First-principles data

Within DFT-HSE06, nickel(III) phosphate (No. 5) is found to have a computed Eg (direct) of 1.51 eV.

Within DFT-r2SCAN, intermetallic YCu2In5 (No. 71) is found to have an elastic constant C44 of 36.6 GPa, an elastic constant C55 of 26.2 GPa and an elastic constant C66 of 25.8 GPa.